DFT results

formula & space group & method & result \\
\hline
TiTaSi2 & P2/m & PET-OMat-S (machine-learned potential) & shear modulus (Hill average) 22.16 GPa; Young's modulus (Hill average) 63.16 GPa; Poisson's ratio (Hill average) 0.425; longitudinal speed of sound in a polycrystal 4.732 km/s; transverse speed of sound in a polycrystal 1.711 km/s; elastic Debye temperature 231.4 K \\
Ge$_2$Hf$_2$SiTi$_3$Zr & #38 & MACE-MPA-0 (machine-learned potential) & shear modulus (Hill average) 86.19 GPa; Young's modulus (Hill average) 217.0 GPa; Poisson's ratio (Hill average) 0.259; longitudinal speed of sound in a polycrystal 5.745 km/s; transverse speed of sound in a polycrystal 3.277 km/s; elastic Debye temperature 416.9 K \\
half-Heusler GeNiTi & #216 & PET-OMAD-S (machine-learned potential) & shear modulus (Hill average) 82.63 GPa; Young's modulus (Hill average) 209.2 GPa; elastic constant C11 249.9 GPa; elastic constant C12 98.47 GPa; elastic constant C44 87.61 GPa; Poisson's ratio (Hill average) 0.266 \\
calcium indium oxide & #63 & PET-OMAD-S (machine-learned potential) & shear modulus (Hill average) 63.96 GPa; Young's modulus (Hill average) 166.8 GPa; Poisson's ratio (Hill average) 0.304; longitudinal speed of sound in a polycrystal 6.014 km/s; transverse speed of sound in a polycrystal 3.192 km/s; elastic Debye temperature 456.3 K \\